Computed values

crystal & space group & functional & remark & net moment [μB per formula unit] \\
\hline
RhB12S11O54 & P1 & r2SCAN+rVV10 & the magnetic order is undecided & 1.00 \\
Ti₂RuIrO₈ & Cmm2, orthorhombic & LDA & - & 0.00 \\
Li2HgGeTe4 & I-4 & r2SCAN+rVV10 & - & 0.00 \\
scandium iodide & R3̄, rhombohedral & r2SCAN+rVV10 & - & 0.00 \\
Sr₂TiMoO₆ & P2₁/c, monoclinic & r2SCAN+U & - & 0.00 \\
Mo₁₂CoPtAl₂ & Fm3̄, cubic & PBE & another spin order may be lower & 0.61 \\
Mn₆Fe₆Pt₂CoNi & I4mm, tetragonal & TASK & another spin order may be lower & 44.60 \\
FeCo₃B₂ & Fmm2, orthorhombic & r2SCAN & - & 6.57 \\